Calculated properties

Q: What does DFT-r2SCAN give for Fe6GaSi (P4/mmm)?
A: The unscreened Drude ħω_p is 5.79 eV, the smallest principal Drude plasma energy ħω_p is 5.47 eV, the solar-weighted absorptance of an optically thick sample is 39 %, the daylight transmittance of a 10 nm film is 25 % and the absorptive part ε2 of the interband dielectric function averaged from 800 to 2500 nm is 23.

Q: What does DFT-r2SCAN give for LuPtSi (Pnma)?
A: The unscreened Drude ħω_p is 4.28 eV, the smallest principal Drude plasma energy ħω_p is 3.51 eV, the lowest plasmon excitation energy is 17.25 eV, the solar-weighted absorptance of an optically thick sample is 48 %, the daylight transmittance of a 10 nm film is 33 % and the hyperbolic window width is 0.00 eV.